With r²SCAN, we obtain for Sc₃AuZn [Cmcm, orthorhombic] an average net Bader charge per Sc atom of 1.27 e, an average net Bader charge per Au atom of -2.30 e and an average net Bader charge per Zn atom of -1.26 e.

With r2SCAN+rVV10, we obtain for K₂TlAgBr₄ [Cmcm, orthorhombic] an average net Bader charge per K atom of 0.83 e, an average net Bader charge per Tl atom of 0.72 e, an average net Bader charge per Ag atom of 0.43 e and an average net Bader charge per Br atom of -0.70 e.

Calculations on Ag₁₅ZnIn₄ [P4/mmm, tetragonal] with r²SCAN yield an average net Bader charge per Ag atom of -0.14 e, an average net Bader charge per Zn atom of 0.32 e and an average net Bader charge per In atom of 0.44 e.

With r²SCAN, we obtain for Mg2Rh2In3 [C2/m] an average net Bader charge per Mg atom of 1.55 e, an average net Bader charge per Rh atom of -1.65 e and an average net Bader charge per In atom of 0.07 e.

Calculations on RhCu6Au [P4/mmm] with r²SCAN yield an average net Bader charge per Rh atom of -0.39 e, an average net Bader charge per Cu atom of 0.16 e and an average net Bader charge per Au atom of -0.57 e.

With r²SCAN, we obtain for Hf₅Co₄Ru [P4/mmm, tetragonal] an average net Bader charge per Hf atom of 1.41 e, an average net Bader charge per Co atom of -1.35 e and an average net Bader charge per Ru atom of -1.67 e.

With r²SCAN, we obtain for HfTiZnIn [P4mm, tetragonal] an average net Bader charge per Hf atom of 0.87 e, an average net Bader charge per Ti atom of 0.99 e, an average net Bader charge per Zn atom of -1.05 e and an average net Bader charge per In atom of -0.81 e.

Calculations on K₂Mn₂O₃ [P2₁/c, monoclinic] with r2SCAN+U yield an average net Bader charge per K atom of 0.79 e, an average net Bader charge per Mn atom of 1.37 e and an average net Bader charge per O atom of -1.44 e.

Calculations on sodium zinc phosphate [I-4, tetragonal] with r²SCAN yield an average net Bader charge per Na atom of 0.90 e, an average net Bader charge per Zn atom of 1.40 e, an average net Bader charge per P atom of 3.87 e and an average net Bader charge per O atom of -1.54 e.

With r²SCAN, we obtain for Mg₂PdAg [Fm-3m, cubic] an average net Bader charge per Mg atom of 1.57 e, an average net Bader charge per Pd atom of -1.82 e and an average net Bader charge per Ag atom of -1.32 e.

With r²SCAN, we obtain for MgPt₇Ge₂ [I4/mmm, tetragonal] an average net Bader charge per Mg atom of 1.67 e, an average net Bader charge per Pt atom of -0.48 e and an average net Bader charge per Ge atom of 0.85 e.

With r²SCAN, we obtain for MnHf₃N₄ [I4/mmm, tetragonal] an average net Bader charge per Mn atom of 1.28 e, an average net Bader charge per Hf atom of 2.17 e and an average net Bader charge per N atom of -1.94 e.